{"formula": "monoclinic BaSr2NiO4 (barium strontium nickel oxide)", "sg": "#15", "xc": "DFT (r2SCAN)", "unit-cell volume (Z = 4) [Å³]": 526.6, "volume per atom [Å³]": 16.46}
{"formula": "cubic Si3C4P", "sg": "#215", "xc": "DFT (PBEsol)", "cell volume V [Å³]": 80.40, "number of formula units Z": 1, "volume per atom [Å³]": 10.05}
{"formula": "rhombohedral Bi2AsTe", "sg": "#166", "xc": "r²SCAN+rVV10", "unit cell volume (hexagonal axes, 12 atoms) [Å³]": 355.7}
{"formula": "tetragonal ordered Sn0.125Si0.375Ge0.5", "sg": "#121", "xc": "SevenNet-0 (machine-learned potential)", "cell volume V (16 atoms) [Å³]": 374.3}
{"formula": "orthorhombic Mg2ZnS2Se", "sg": "#36", "xc": "DFT (PBEsol)", "unit cell volume (24 atoms) [Å³]": 540.6, "volume per atom [Å³]": 22.53}
{"formula": "tetragonal Y8MgCd3Se16 (yttrium magnesium cadmium selenide)", "sg": "#115", "xc": "r²SCAN+rVV10", "cell volume [Å³]": 792.1, "number of formula units Z": 1, "volume per atom [Å³]": 28.29}
{"formula": "orthorhombic intermetallic Sr2Au", "sg": "#58", "xc": "DFT (r2SCAN)", "cell volume V (Z = 2) [Å³]": 249.3, "volume per atom [Å³]": 41.55}
{"formula": "SrNiSn2Ge", "sg": "I4mm", "xc": "DFT (PBEsol)", "volume of the unit cell [Å³]": 220.9, "number of atoms in the cell": 10}
{"formula": "tetragonal KNa2CuO2 (potassium sodium copper oxide)", "sg": "#139", "xc": "SevenNet-l3i5 (machine-learned potential)", "unit cell volume (Z = 2) [Å³]": 205.9}
{"formula": "monoclinic Cd2Sn2AsP3", "sg": "#5", "xc": "r²SCAN+rVV10", "unit-cell volume [Å³]": 413.8, "number of formula units Z": 2}
{"formula": "Ag8Pb", "sg": "I4/mmm", "xc": "GFN1-xTB (tight binding)", "volume of the unit cell (18 atoms) [Å³]": 347.8}
{"formula": "orthorhombic Sn3Si6C", "sg": "#44", "xc": "PET-OMAD-S (machine-learned potential)", "unit cell volume (Z = 2) [Å³]": 429.8}
{"formula": "cubic U3Ge (uranium germanide)", "sg": "#221", "xc": "DFT (r2SCAN)", "unit-cell volume [Å³]": 78.88, "number of formula units Z": 1}
{"formula": "CoCu2In3", "sg": "C2/m", "xc": "vdW-DF2", "unit cell volume [Å³]": 224.1, "number of formula units Z": 2}
{"formula": "cubic magnesium hexafluorostannate", "sg": "#225", "xc": "mBEEF", "cell volume V [Å³]": 489.5, "number of formula units Z": 4, "volume per atom [Å³]": 15.30}
{"formula": "spinel cobalt ferrite", "xc": "DFT (PBE)", "unit cell volume (Z = 8) [Å³]": 578.5}
{"formula": "monoclinic Mn3ZrS5 (manganese zirconium sulfide)", "sg": "#12", "xc": "r²SCAN+rVV10", "unit cell volume (144 atoms) [Å³]": 2550, "volume per atom [Å³]": 17.71}
{"formula": "cubic indium tantalate", "sg": "#216", "xc": "SevenNet-0 (machine-learned potential)", "volume of the conventional unit cell (24 atoms) [Å³]": 729.3}
{"formula": "fcc copper", "xc": "DFT (PBEsol)", "cell volume [Å³]": 45.35, "number of atoms in the cell": 4, "volume per atom [Å³]": 11.34}
{"formula": "monoclinic WTi3Si2Ge2", "sg": "#6", "xc": "DFT (r2SCAN)", "unit-cell volume (8 atoms) [Å³]": 122.9, "volume per atom [Å³]": 15.36}
{"formula": "cubic La3YO (lanthanum yttrium oxide)", "sg": "#221", "xc": "hybrid DFT (HSE06)", "cell volume V [Å³]": 140.4, "number of formula units Z": 1, "volume per atom [Å³]": 28.08}
{"formula": "monoclinic TiSbP3", "sg": "#6", "xc": "SevenNet-0 (machine-learned potential)", "unit cell volume [Å³]": 91.93, "number of formula units Z": 1, "volume per atom [Å³]": 18.39}
{"formula": "AuCr2GaO4", "sg": "C2/m", "xc": "SevenNet-0 (machine-learned potential)", "remark": "not the ground state", "unit-cell volume (16 atoms) [Å³]": 191.8}
{"formula": "tetragonal gadolinium cuprate", "sg": "#139", "xc": "MACE-MPA-0 (machine-learned potential)", "cell volume [Å³]": 182.2, "number of formula units Z": 2, "volume per atom [Å³]": 13.02}
{"formula": "hexagonal germanium telluride", "sg": "#194", "xc": "SevenNet-0 (machine-learned potential)", "conventional cell volume [Å³]": 109.3, "number of formula units Z": 2, "volume per atom [Å³]": 27.33}
{"formula": "tetragonal intermetallic Ti6Os5Hg", "sg": "#123", "xc": "DFT (r2SCAN)", "unit cell volume (12 atoms) [Å³]": 183.1, "volume per atom [Å³]": 15.26}
{"formula": "rhombohedral La2PbHfO6 (lanthanum lead hafnium oxide)", "sg": "#146", "xc": "LAK", "volume of the unit cell (hexagonal axes) [Å³]": 500.4, "number of formula units Z": 3}
{"formula": "monoclinic ordered Mg0.5Zn0.5SiP2O8", "sg": "#12", "xc": "DFT (PBEsol)", "unit-cell volume [Å³]": 490.1, "number of atoms in the cell": 48}
{"formula": "hexagonal intermetallic GdRhGa", "sg": "#189", "xc": "BEEF-vdW", "unit cell volume (9 atoms) [Å³]": 179.3, "volume per atom [Å³]": 19.93}
{"formula": "orthorhombic intermetallic ScMn2Pt4Ga", "sg": "#65", "xc": "DFT (PBE)", "volume of the unit cell [Å³]": 248.0, "number of formula units Z": 2}
{"formula": "tetragonal CsRbSe (cesium rubidium selenide)", "sg": "#76", "xc": "r²SCAN+rVV10", "volume of the unit cell [Å³]": 526.1, "number of atoms in the cell": 12, "volume per atom [Å³]": 43.84}
{"formula": "Mg32SiC15", "sg": "Im-3m", "xc": "r²SCANh", "volume of the unit cell [Å³]": 1314, "number of atoms in the cell": 96}